First-principles data

r²SCAN+rVV10 run on CaIn₂Bi₂ in No. 139 finished: energy above the convex hull = 134 meV atom⁻¹, crystal binding energy relative to isolated atoms = 2.81 eV per atom, density of states at the Fermi level = 0.41 per eV per atom, Sommerfeld parameter γ from the bare DOS at EF = 4.75 mJ/(mol K²), crystallographic density Dx = 7.40 g/cm³, spin-orbit-corrected formation energy per atom = -0.296 eV per atom